| compound | space group | case | functional | result |
|---|---|---|---|---|
| MnSnO$_{3}$ | C2/c | - | DFT-HSE06 | theoretical E$_{g}$ 2.40 eV |
| Pb$_{3}$Hg$_{2}$S$_{4}$Te | R3m | - | DFT-HSE06 | theoretical lowest direct band-gap energy E$_{dir}$ 0.960 eV |
| MgTeO$_{4}$ | Pbcn | temperature: 300 | Boltzmann equation in the hybrid HSE06 | mean phonon thermal conductivity at 300 K from Boltzmann transport with the HSE06 hybrid functional 6.88 W/(m K); phonon thermal conductivity κ$_{ph}$ in the direction where it is lowest, from the Boltzmann equation with HSE06 at 300 K 5.52 W/(m K); ratio of largest to smallest principal lattice thermal conductivity at 300 K from the phonon Boltzmann equation at the HSE06 level 1.65; mean ratio of phonon linewidth to phonon frequency at 300 K from the Boltzmann equation with HSE06 force constants 1.39 %; relative coherence contribution to the lattice thermal conductivity at 300 K (BTE, HSE06) 5.07 % |
| La$_{8}$Co$_{2}$Rh$_{3}$ | C2/m | - | DFT-r2SCAN | electric field gradient (EFG) V$_{zz}$ at cobalt nuclei -4.42 ×10²¹ V/m²; asymmetry parameter of the electric field gradient at Co 0.97; Co quadrupolar coupling magnitude 44.9 MHz; highest zero-field quadrupole resonance frequency of the Co nuclei 8.64 MHz |
| cubic TiC (100) on a rhombohedral LiRhO$_{2}$ (0001) substrate | - | - | r2SCAN+rVV10 | shortest nearest-neighbor distance across the interface 2.10 Å; interface dipole barrier 1.98 eV |
| MnGeS$_{4}$ | C2/m | - | DFT-r2SCAN | magnetic moment per atom 0.49 Bohr magnetons per atom |
| Fe8Si | I4/mmm | - | DFT-r2SCAN | g(E$_{F}$) 0.58 per eV per atom |
| Pt$_{2}$B | P6$_{3}$/mmc | - | AM05 | V/N 12.5 Å³/atom |
| BaPt$_{2}$Sn | Pnma | - | DFT-r2SCAN | real part of the dielectric function at 633 nm -2.0; Im(ε) at 633 nm 18 |
| ScAg | Cmcm | - | optB88-vdW | density of states N(E) averaged over approximately E$_{F}$ ± 0.2 eV 0.924 states/eV per atom; average band velocity magnitude at E$_{F}$ 2.341 10⁵ m/s |
| Sc$_{4}$Pd$_{15}$In | P4/mmm | - | DFT-r2SCAN | theoretical E$_{g}$ 0.00 eV |
| CuGe$_{2}$SiAs$_{4}$ | Fmm2 | - | DFT-r2SCAN | d$_{NN}$(Cu–As) 2.36 Å; d$_{NN}$(Si–As) 2.37 Å; d$_{NN}$(Ge–As) 2.48 Å |